Compound & Space group & Theory & Result \\
\hline
ferroelectric NaNO$_{2}$ & - & DFT-LDA & volume of the conventional unit cell (8 atoms) 96.29 Å³ \\
CsCl-type CsBr & - & DFT (PBEsol) & volume of the conventional unit cell (2 atoms) 72.95 Å³ \\
TiMoN$_{2}$ & #174 & PET-OMat-S (machine-learned potential) & volume of the conventional unit cell 126.3 Å³; number of formula units Z 3 \\
ReF$_{4}$ & #12 & r2SCAN meta-GGA & volume of the conventional unit cell 322.0 Å³; number of atoms in the cell 20; volume per atom 16.10 Å³ \\
Hf$_{3}$Ti$_{2}$Ge$_{3}$ & #193 & r2SCAN meta-GGA & volume of the conventional unit cell (16 atoms) 281.4 Å³ \\
Li$_{2}$Ca$_{2}$(CO$_{3}$)$_{3}$ & #155 & r2SCAN meta-GGA & volume of the conventional unit cell (hexagonal axes) 560.6 Å³; number of formula units Z 3; volume per atom 11.68 Å³ \\
Hf$_{2}$Ti$_{2}$IrCu & #123 & HSE06 hybrid DFT & volume of the conventional unit cell (Z = 1) 102.2 Å³ \\
Li$_{2}$LaBiSe$_{3}$S & #6 & DFT (PBEsol) & volume of the conventional unit cell 188.3 Å³; number of formula units Z 1 \\
rock-salt SrSe & #225 & SCAN & volume of the conventional unit cell 246.4 Å³; number of atoms in the cell 8 \\
V4ZnC2As & P-6m2 & DFT (PBEsol) & volume of the conventional unit cell (8 atoms) 92.77 Å³ \\
SiGeO4 & P21 & DFT (PBEsol) & volume of the conventional unit cell (12 atoms) 187.2 Å³ \\
Ta$_{2}$NbPt$_{3}$ & #51 & r2SCAN meta-GGA & volume of the conventional unit cell (Z = 2) 193.9 Å³ \\
Y$_{3}$HgInCl$_{12}$ & #12 & r2SCAN+rVV10 & volume of the conventional unit cell (68 atoms) 1690 Å³ \\
CaLaAsTe & #216 & r2SCAN+rVV10 & volume of the conventional unit cell 1969 Å³; number of atoms in the cell 64; volume per atom 30.76 Å³ \\
Ti2SiGeO8 & I-4m2 & HSE06 hybrid DFT & volume of the conventional unit cell (24 atoms) 239.9 Å³ \\
FeTiN$_{2}$ & #51 & r2SCAN meta-GGA & volume of the conventional unit cell 86.88 Å³; number of formula units Z 2 \\
Ba$_{2}$CuZn & #194 & vdW-DF3-opt2 & volume of the conventional unit cell 286.2 Å³; number of formula units Z 2 \\
AlIn$_{2}$GaTe$_{4}$ & #23 & r2SCAN meta-GGA & volume of the conventional unit cell (16 atoms) 493.4 Å³; volume per atom 30.84 Å³ \\
Ca$_{2}$BiTaO$_{6}$ & #25 & r2SCAN+rVV10 & volume of the conventional unit cell (10 atoms) 161.5 Å³ \\
Li$_{3}$YI$_{6}$ & #157 & r2SCAN+rVV10 & volume of the conventional unit cell (10 atoms) 362.5 Å³ \\
Rb$_{2}$Na$_{3}$LiH$_{6}$ & #5 & r2SCAN meta-GGA & volume of the conventional unit cell 411.3 Å³; number of atoms in the cell 24 \\
phenacite-type Li$_{2}$WO$_{4}$ & - & r2SCAN meta-GGA & volume of the conventional unit cell (hexagonal axes) 1700 Å³; number of atoms in the cell 126; volume per atom 13.49 Å³ \\
Sr$_{2}$Cu$_{2}$CoO$_{2}$S$_{2}$ & #139 & optB88-vdW & volume of the conventional unit cell 280.8 Å³; number of atoms in the cell 18 \\
ScSbSe & #129 & HSE06 hybrid DFT & volume of the conventional unit cell (Z = 2) 143.7 Å³ \\